CsSe₂ (C2/c) by r2SCAN+rVV10 → solar absorptivity of the opaque material 75 %, fraction of daylight transmitted by a 10-nm-thick film 62 %, width of the hyperbolic region 0.36 eV, absorptive part ε_2 of the interband dielectric function averaged from 800 to 2500 nm 9.4
SnAuNd (P6₃mc) by DFT (r2SCAN) → solar absorptivity of the opaque material 47 %, fraction of daylight transmitted by a 10-nm-thick film 16 %, width of the hyperbolic region 0.00 eV, absorptive part ε_2 of the interband dielectric function averaged from 800 to 2500 nm 15